Computed values

We ran DFT (r2SCAN) on NbW (Cmmm, no. 65) and found that its volume of the conventional unit cell is 67.00 Å³ and its number of formula units Z is 2.